First-principles data

* Cu2CdSiTe2S2 in #5, (110) face, outermost layer a half-occupied layer of Te, subsurface Cd, from the bulk band edges: HSE06 E_vac − E_CBM 3.84 eV
* Ag3NbSe2S2 in #35, (111) face, outermost layer AgSe (out of Ag2Se), subsurface AgNbSeS, from the bulk band edges: r²SCAN+rVV10 E_vac − E_CBM 3.34 eV
* Sc2(SeO3)(SeO4)(TeO3) in #14, (100) face, outermost layer a half-occupied layer of O, subsurface a half-occupied layer of O and Te, from the bulk band edges: HSE06 E_vac − E_CBM 2.71 eV
* VCdI4, neutral Cd vacancy in a sheet, 36-atom cell: HSE06 (remark: doubtful) E_vac − E_CBM 5.29 eV
* germanium nitride, (0001) slab, about 8 Å thick, with P for the outermost N: PBEsol E_vac − E_CBM 4.79 eV
* CaOCl, V_Cl^× in a sheet, 24-atom cell: HSE06 (remark: doubtful) E_vac − E_CBM 4.49 eV
* ordered MgSn0.5Si0.5P2 in #82, (110) face, outermost layer MgSiP2, subsurface P, from the bulk band edges: HSE06 E_vac − E_CBM 3.72 eV
* Ba4Bi2O in #107, (110) face, outermost layer a half-occupied layer of Ba, subsurface Ba2Bi2O, from the bulk band edges: HSE06 E_vac − E_CBM 1.28 eV
* ordered Ge0.25Si0.75 in #59, (001) face, 16.4 Å film, hydrogen-capped: r2SCAN E_vac − E_CBM 3.79 eV
* Cs3HgCl5 in Pnma, (011) surface, ending in Cl over Cl and Hg, from the bulk band edges: HSE06 E_vac − E_CBM 3.39 eV
* Ba3ZrSn2O9 in #164, (01-12) face, outermost layer a half-occupied layer of O, subsurface BaSnO, 2 O and BaZrO, from the bulk band edges: HSE06 E_vac − E_CBM 2.21 eV
* kotoite-type cadmium orthoborate, (011) face, outermost layer O, subsurface CdO, from the bulk band edges: r2SCAN E_vac − E_CBM 3.68 eV
* FeIn(BO3)2 in #148, (2-1-16) face, outermost layer O, subsurface B, O, O, O, FeIn and O, from the bulk band edges: HSE06 E_vac − E_CBM 4.12 eV
* Nd4Ni3O8 in #139, (105) face, outermost layer a half-occupied layer of Nd2O, subsurface Ni, from the bulk band edges: r²SCAN+U (remark: 4f levels left out) E_vac − E_CBM 2.79 eV
* Cu2SiSe3 in #36, (010) face, outermost layer Cu2SiSe3, subsurface Cu2SiSe3, from the bulk band edges: r2SCAN E_vac − E_CBM 4.21 eV
* Sr4SnO6 in #167, (02-21) face, outermost layer O, subsurface Sr2O (out of Sr2O2) and O, from the bulk band edges: r2SCAN E_vac − E_CBM 1.03 eV
* Cu4ZnFeGe2S8 in #38, (102) face, outermost layer Cu2S2, subsurface FeGeS2, from the bulk band edges: r2SCAN E_vac − E_CBM 4.43 eV
* Ba3SrTi4O12 in I4mm, (110) surface, ending in half a plane of O over Ba2Ti2O2, from the bulk band edges: r2SCAN E_vac − E_CBM 3.77 eV
* rhombohedral barium cerate, (11-20) face, 12.5 Å film: r2SCAN E_vac − E_CBM 2.91 eV
* Ba2La3Si3O12F in P63/m, (0001) surface, ending in half a plane of Ba over 3 O, La3Si3O6F, 3 O, 2 Ba and 3 O, from the bulk band edges: HSE06 E_vac − E_CBM -0.22 eV
* copper selenophosphate in #121, (110) face, outermost layer Se, subsurface 2 Cu, from the bulk band edges: r2SCAN E_vac − E_CBM 5.27 eV
* BiN2F3 in #11, (001) face, outermost layer N, subsurface N and 2 F, from the bulk band edges: HSE06 E_vac − E_CBM 2.61 eV
* 57R-silicon carbide, (01-12) face, outermost layer SiC (out of Si3C3), subsurface SiC (out of Si4C4), a half-occupied layer of Si4C4, Si4C4, Si3C3 (out of Si4C4) and Si3C3, from the bulk band edges: r2SCAN E_vac − E_CBM 3.93 eV; vs expt.: SiC (phase not stated): surface electron affinity 4 eV
* LiAlCl4 in P21/c, (010) surface, ending in Li over Cl, from the bulk band edges: r2SCAN E_vac − E_CBM 1.92 eV
* Cu2InBSe4 in #82, (102) face, outermost layer a half-occupied layer of Se, subsurface Cu2InBSe2, from the bulk band edges: r2SCAN E_vac − E_CBM 4.10 eV
* SrPdF6 in R-3m, (11-20) surface, 3.6 Å film: HISS E_vac − E_CBM 5.42 eV
* palladium tetrafluoride in #43, (100) face, 6.9 Å film: HSE06 E_vac − E_CBM 8.86 eV
* ordered Hf0.25Zr0.75O2 in #2, (10-2) face, outermost layer 4 O, subsurface 2 O, from the bulk band edges: r2SCAN E_vac − E_CBM 2.00 eV
* ordered Mg0.5Zn0.5Se in #115, (112) face, outermost layer MgZnSe2, subsurface MgZnSe2, from the bulk band edges: HSE06 E_vac − E_CBM 3.65 eV
* HgCd2Te2Se in #36, (100) face, outermost layer Cd, subsurface Te, from the bulk band edges: HSE06 E_vac − E_CBM 4.64 eV
* InGa5Se2S4 in #8, two-dimensional crystal, 2 layers: TASK (remark: doubtful) E_vac − E_CBM 3.55 eV
* Pb2O3 in R-3, (01-18) surface, ending in Pb over half a plane of O, half a plane of O, Pb, half a plane of O, Pb, half a plane of O, Pb, 2 O and Pb, from the bulk band edges: r2SCAN E_vac − E_CBM 3.74 eV